Q: What does PBEsol+DMFT give for L10 CoPt (+1.12% [100]/[001] shear strain)?
A: The maximum dynamically screened moment of a d shell in the paramagnetic state is 1.412 μ_B, the max. d-shell μ_inst is 1.849 μ_B and the quasiparticle mass enhancement is 3.284.

Task: estimate the PBEsol+DMFT result for CrCo3 (I4/mmm) (+1% biaxial strain in the (001) plane, other dimensions held).
Answer: maximum dynamically screened moment of a d shell in the paramagnetic state 0.497 μ_B, max. d-shell μ_inst 2.091 μ_B and quasiparticle mass enhancement 1.678

Q: What does PBEsol+DMFT give for Ni substituting for Co (11-fold site) in MnCo6P4 (P-6m2) (5.56% Ni)?
A: The maximum dynamically screened moment of a d shell in the paramagnetic state is 3.482 μ_B and the max. d-shell μ_inst is 3.642 μ_B.

Task: estimate the PBEsol+DMFT result for a Ti-on-Si substitution in hexagonal yttrium disilicide (substitution level 1/24).
Answer: maximum dynamically screened moment of a d shell in the paramagnetic state 0.420 μ_B and max. d-shell μ_inst 1.722 μ_B

Q: What does PBEsol+DMFT give for FePt2Ni (P4/mmm)?
A: The maximum dynamically screened moment of a d shell in the paramagnetic state is 2.816 μ_B and the max. d-shell μ_inst is 2.980 μ_B.

Q: What does PBEsol+DMFT give for cubic TaRu₇ (Fm3̄m)?
A: The maximum dynamically screened moment of a d shell in the paramagnetic state is 0.126 μ_B, the max. d-shell μ_inst is 1.597 μ_B and the quasiparticle mass enhancement is 1.209.

Task: estimate the PBEsol+DMFT result for trigonal CoNi₃Cu₂ (P3m1) ([112̄0] axis strained uniaxially by -1.2%).
Answer: maximum dynamically screened moment of a d shell in the paramagnetic state 0.982 μ_B, max. d-shell μ_inst 1.669 μ_B and quasiparticle mass enhancement 2.233

Task: estimate the PBEsol+DMFT result for hexagonal La₃PdGa₃Ge₂ (P6̄2m).
Answer: maximum dynamically screened moment of a d shell in the paramagnetic state 0.023 μ_B and max. d-shell μ_inst 0.791 μ_B

Q: What does PBEsol+DMFT give for orthorhombic WCr₂ (Fmmm)?
A: The maximum dynamically screened moment of a d shell in the paramagnetic state is 0.115 μ_B, the max. d-shell μ_inst is 1.899 μ_B and the quasiparticle mass enhancement is 1.192.

Q: What does PBEsol+DMFT give for monoclinic NiCu₂ (C2/m) (pressurized to 16 GPa)?
A: The maximum dynamically screened moment of a d shell in the paramagnetic state is 0.157 μ_B, the max. d-shell μ_inst is 0.977 μ_B and the quasiparticle mass enhancement is 1.552.

Task: estimate the PBEsol+DMFT result for tetragonal Rh₅Co (P4/mmm) (pressurized to 3 GPa).
Answer: maximum dynamically screened moment of a d shell in the paramagnetic state 0.867 μ_B, max. d-shell μ_inst 1.711 μ_B and quasiparticle mass enhancement 1.599

Q: What does PBEsol+DMFT give for tetragonal RhNi₄ (I4/m)?
A: The maximum dynamically screened moment of a d shell in the paramagnetic state is 0.280 μ_B, the max. d-shell μ_inst is 1.235 μ_B and the quasiparticle mass enhancement is 1.905.

Task: estimate the PBEsol+DMFT result for tetragonal FeIr₆Cu (P4/mmm) (fixed FePt₆Cu cell).
Answer: maximum dynamically screened moment of a d shell in the paramagnetic state 1.277 μ_B, max. d-shell μ_inst 2.203 μ_B and quasiparticle mass enhancement 1.336

Task: estimate the PBEsol+DMFT result for Fe3Pt (P63/mmc).
Answer: maximum dynamically screened moment of a d shell in the paramagnetic state 2.288 μ_B and max. d-shell μ_inst 2.651 μ_B

Task: estimate the PBEsol+DMFT result for Cr2MoFe (R-3m).
Answer: maximum dynamically screened moment of a d shell in the paramagnetic state 1.374 μ_B and max. d-shell μ_inst 2.160 μ_B

Q: What does PBEsol+DMFT give for monoclinic Pt₇Ni₅ (P2/m)?
A: The maximum dynamically screened moment of a d shell in the paramagnetic state is 0.393 μ_B and the max. d-shell μ_inst is 1.071 μ_B.